First-principles data

r2SCAN+rVV10 with HSE06 band edges run on cubic ScPt(110)/cubic SrO(100) (remark: this method failed a lab check: a barrier's change between two metals on one substrate) finished: electron Schottky barrier = 0.94 eV, hole Schottky barrier = 3.84 eV
HSE06 run on BiYCl6 [C2, No. 5] finished: calculated smallest direct gap = 5.09 eV, calculated E_gap with SO coupling = 3.84 eV, calculated minimum vertical band gap in the presence of SOC = 3.92 eV
TPSS run on TiWO4 [I-4m2, No. 119] (remark: doubtful: a reported test of magnetic order or of stability may not show what is said of it) finished: mean density of states in a window of roughly ±0.4 eV centred on E_F = 0.329 states/eV per atom
r²SCAN run on GaEuGe [P63/mmc, No. 194] finished: magnitude of e²qQ/h at the Ge site = 15.0 MHz, highest Ge NQR frequency = 2.50 MHz
r²SCAN run on Ga2Rh6B [Fm-3m, No. 225] finished: nearest-neighbour bond length d(Rh–B) = 2.02 Å, nearest-neighbour bond length d(Rh–Ga) = 2.77 Å
r2SCAN+rVV10 run on antimony phosphate [Pnma, No. 62] finished: energy above the convex hull = 6 meV/atom, cohesive energy E_c = 5.02 eV atom⁻¹, crystallographic density D_x = 4.48 g cm⁻³, formation energy with SOC = -2.055 eV atom⁻¹ [measured: SbPO4 (P21/m): density = 4.45 g/cm³ (X-ray density)]
HSE06 run on (11-20) SnGe3 surface [R-3, No. 148], slab thickness = 15.5 Å (remark: doubtful: it includes the strain energy of another functional's geometry) finished: surface energy γ = 0.72 J/m²
r2SCAN+rVV10 run on K2P3 [Fmmm] finished: bulk modulus B = 21 GPa